LaY<sub>2</sub>Ni<sub>2</sub> intermetallic [#65] by r2SCAN meta-GGA -> ρ 6.12 g/cm³, energy above the convex hull of competing phases 39 meV atom⁻¹, cohesive energy 4.56 eV per atom, density of states at the Fermi energy 0.85 per eV per atom
ThGeO4 [F-43m], no spin by r2SCAN meta-GGA -> ρ 3.33 g/cm³, cohesive energy 6.18 eV per atom [experiment: ThGeO4 (scheelite (α), I41/a): density = 8.05 g/cm³ (X-ray density)]